First-principles data

Q: What does r2SCAN+rVV10 give for RbNaCdO2 (C2/c)?
A: The volume per atom is 18 Å^3/atom.